compound, space group, theory, V/N [Å³/atom]
AuAsO4, C2/c, SevenNet-l3i5 (machine-learned potential), 16.6